DFT results

compound  space group  functional  result
MnNa2Te3  C2/m, no. 12  r2SCAN+rVV10  cell volume V (24 atoms) 665.3 Å³
zinc-blende GaN  F-43m, no. 216  DFT (PBEsol)  cell volume V 91.11 Å³; number of formula units Z 4
N4NbTiZr2  P3m1, no. 156  DFT (LDA)  cell volume V (8 atoms) 85.20 Å³
CuPt4U  F-43m, no. 216  PET-OMat-S (machine-learned potential)  cell volume V 419.5 Å³; number of formula units Z 4
LiSeTeY  R3m, no. 160  DFT (r2SCAN)  cell volume V (hexagonal axes) 310.7 Å³; number of formula units Z 3
Fe2Mo3O12  Pbcn, no. 60  r2SCAN+U  cell volume V (68 atoms) 1127 Å³
Zr31VN32  Pm-3m  DFT (r2SCAN)  cell volume V (Z = 1) 767.4 Å³; volume per atom 11.99 Å³
C15 LaPt2  Fd-3m  r2SCAN+D4  cell volume V (24 atoms) 474.5 Å³; volume per atom 19.77 Å³
C2HfN2Ti3  Cmmm, no. 65  r2SCAN-L  cell volume V (16 atoms) 167.1 Å³; volume per atom 10.44 Å³
AlAs3Ga3N  Pmm2, no. 25  DFT (PBEsol)  cell volume V (Z = 1) 151.9 Å³
Al3Cu  P4/mmm, no. 123  DFT (PBE)  cell volume V 60.40 Å³; number of atoms in the cell 4
Gd5Ir2  C2/c  DFT (r2SCAN)  cell volume V (Z = 4) 756.8 Å³
P2RuZr  Pnma, no. 62  r2SCAN+rVV10  cell volume V (Z = 4) 275.0 Å³
Ba9HIn4  I4/m, no. 87  DFT (r2SCAN)  cell volume V (28 atoms) 1178 Å³
Cs2HgPbS4  C2, no. 5  PET-OMat-S (machine-learned potential)  cell volume V (Z = 2) 562.0 Å³
Al2BaP2Rh4  I4/mmm, no. 139  DFT (r2SCAN)  cell volume V (Z = 2) 306.2 Å³; volume per atom 17.01 Å³
FrYbCl3  Pm-3m  r2SCAN+rVV10  cell volume V (5 atoms) 156.0 Å³
Cu4RuY5  P4/mmm, no. 123  DFT (r2SCAN)  cell volume V 205.3 Å³; number of formula units Z 1
Bi4Cl4OS3  P3m1, no. 156  BEEF-vdW  cell volume V (12 atoms) 356.8 Å³; volume per atom 29.73 Å³
alpha-AlCaF5  -  PBE+D3(BJ)  cell volume V 378.2 Å³; number of formula units Z 4; volume per atom 13.51 Å³
Cl5Rb2SbSe  I4mm, no. 107  TPSSh  cell volume V 594.5 Å³; number of formula units Z 2; volume per atom 33.03 Å³
HfO6RuSr2  I4/m, no. 87  DFT (r2SCAN)  cell volume V 257.6 Å³; number of atoms in the cell 20
Al2C2Sm  P6_3/mmc, no. 194  DFT (r2SCAN)  cell volume V (Z = 2) 133.6 Å³
B3KO5  P2_1/c, no. 14  r2SCAN+D4  cell volume V 1285 Å³; number of atoms in the cell 108; volume per atom 11.90 Å³